DFT results

Task: estimate the PET-OMat-S (machine-learned potential) result for Ca2CoNi3 [C2/m].
Answer: atomic volume 15.4 A^3/atom

Q: What does r²SCAN+rVV10 give for Fd-3m Ca2Nb2O7(110) deposited on Pnma GeSe(001)?
A: The ideal work of separation is 0.691 J m⁻² and the minimum interfacial distance is 1.80 Å.

Q: What does r2SCAN meta-GGA give for AlGa2Mg6 [C2/m]?
A: The plasma energy ħω_p is 7.20 eV, the root-mean-square Fermi velocity is 10.5 ×10⁵ m/s, the figure of merit ρ_0λ is 10.5 ×10⁻¹⁶ Ω m², the smallest principal plasma frequency is 6.93 eV, the maximum plasma energy ħω_p is 7.69 eV and the electrical resistivity times electron mean free path (ρ·λ) for transport along the best axis is 9.32 ×10⁻¹⁶ Ω m².

Task: estimate the r2SCAN meta-GGA result for NiAs-type PbPt.
Answer: density of states at the Fermi level 0.48 per eV per atom

Task: estimate the r2SCAN meta-GGA result for Co2Ge2Nd [I4/mmm] (remark: With all its spins parallel, the crystal lies 32 meV per spin above this order in r2SCAN, which is far less than in the model. So its spins don't follow the model, and none of these values can be relied on).
Answer: paramagnetic Curie temperature θ_p with 4f moments omitted -276 K

Task: estimate the r²SCAN+rVV10 result for Al3Sc(111) on IrO2(110) (rutile structure) (remark: this method failed its lab check).
Answer: ideal work of separation 4.16 J m⁻², W_adh (upper limit 2 × metal surface energy) 3.00 J m⁻² and Young's contact angle 0 deg

Task: estimate the r2SCAN meta-GGA result for cubic spinel zinc thioaluminate (at a temperature of 600 K).
Answer: 50% thermal conductivity accumulation frequency at 100 nm grain size 83 cm-1 and 90% thermal conductivity accumulation frequency at 100 nm grain size 232 cm-1

Task: estimate the optB88-vdW result for the (110) surface of GaSn2Sb [I-42d] (4.5 Å film).
Answer: vacuum work function 4.37 eV